Calculated properties

Q: What does DFT-PBEsol give for La6Sn3O2 (I4/mmm)?
A: The cell volume V is 618.0 Å³ and the number of formula units Z is 2.